First-principles data

crystal, symmetry, functional, atomic volume [Å³/atom]
Hg4Se3S, Pmn21, r2SCAN+rVV10, 28.1
Li6ZnGe2, C2/m, r²SCAN, 16.6
In2Sn, I4/mmm, r²SCAN, 26.8
Hf2SnSSe5, P3m1, r2SCAN+D3(BJ), 25.1